First-principles data

compound & space group & theory & formation energy [eV per atom] \\
\hline
Sc4MgAg2Zn & R-3m & DFT (r2SCAN) & -0.23 \\